Calculated properties

formula; space group; system; method; result
VGa; Cmcm; +1.5% biaxial strain in (001), no Poisson relaxation; CHGNet 0.3.0 (machine-learned potential); lowest zone-center optical phonon frequency (negative if imaginary) 63.49 cm⁻¹
Ce2MnN3; Immm; -; r²SCAN; "√⟨u²⟩ per Cartesian component for Ce at 0 K 0.030 Å; √⟨u²⟩ per Cartesian component for Mn at 0 K 0.037 Å; √⟨u²⟩ per Cartesian component for N at 0 K 0.058 Å"